DFT (r2SCAN) gives Sn13C in I-4m2, #119 a volume of the conventional unit cell (28 atoms) of 901.2 Å³.
DFT (r2SCAN) predicts that DyCo2B2 in I4/mmm has a unit cell volume of 116.4 Å³, a number of formula units Z of 2 and a volume per atom of 11.64 Å³.
PBE+D3(BJ) gives GeSSe in P2/m, #10 a cell volume (6 atoms) of 125.3 Å³.
HSEsol gives MgIn2SnAs4 in I-42m a unit cell volume (16 atoms) of 437.0 Å³.
DFT (r2SCAN) gives YCuAs2 in P4/nmm, #129 a unit cell volume (Z = 2) of 149.8 Å³.
PET-OMAD-S (machine-learned potential) gives AgSnBi in F-43m a unit cell volume of 319.5 Å³ and a number of atoms in the cell of 12.
DFT (r2SCAN) predicts that Sr2MgTe3 in P-3m1 has a cell volume V of 202.0 Å³ and a number of formula units Z of 1.
PBE+D3(BJ) gives SnMoS4 in Cm, #8 a unit cell volume (12 atoms) of 234.6 Å³.
DFT (PBEsol) gives InTe in I4/mcm, #140 a conventional cell volume (16 atoms) of 486.9 Å³.
DFT (PBEsol) gives L12 TaIr3 in Pm-3m a unit cell volume of 58.65 Å³ and a number of atoms in the cell of 4.
r2SCAN+rVV10 gives NaCdSb in Pnma, #62 a cell volume V (12 atoms) of 316.8 Å³.
DFT (PBE) gives Cs2HgSe in Pm-3m a volume of the conventional unit cell of 731.5 Å³, a number of atoms in the cell of 16 and a volume per atom of 45.72 Å³.
revPBE predicts that YGaAlN3 in Imm2, #44 has a unit cell volume (Z = 2) of 136.0 Å³ and a volume per atom of 11.33 Å³.
HSE06+D3 gives Y2Bi4S9 in C2/m, #12 a volume of the conventional unit cell of 739.8 Å³ and a number of formula units Z of 2.
DFT (r2SCAN) gives CaBi2O6 in Pmn21 a volume of the conventional unit cell (18 atoms) of 258.7 Å³.
r2SCAN+rVV10 predicts that MnMo2Se4 in C2/m, #12 has a unit cell volume (14 atoms) of 272.2 Å³ and a volume per atom of 19.44 Å³.
mBEEF gives Bi in I4/mmm, #139 (remark: doubtful: it relaxed to a cell whose proportions differ from the given one's by over 8%) a unit cell volume (2 atoms) of 60.99 Å³ and a volume per atom of 30.50 Å³.
hybrid DFT (HSE06) predicts that Pb2SnSe2Te in P3m1, #156 has a conventional cell volume (Z = 1) of 181.6 Å³ and a volume per atom of 30.27 Å³.
DFT (PBEsol) gives V2O5 in I4/mmm, #139 a unit-cell volume (Z = 2) of 213.0 Å³.
DFT (r2SCAN) gives Cu2ZnGeSe2S2 in Pmn21, #31 a cell volume V (Z = 2) of 321.4 Å³.
rigid-ion Morse (force field) gives Li4Mg2SiGeO8 in Pm, #6 a cell volume of 170.4 Å³ and a number of formula units Z of 1.
DFT (PBEsol) gives W2Ta2Si7Ge in I4mm a unit cell volume (24 atoms) of 336.7 Å³.
DFT (r2SCAN) predicts that kesterite Cu2ZnSiTe4 has a volume of the conventional unit cell of 425.1 Å³ and a number of atoms in the cell of 16.
DFT (r2SCAN) predicts that Mg2Ag8Al in Immm, #71 has a volume of the conventional unit cell (22 atoms) of 389.6 Å³.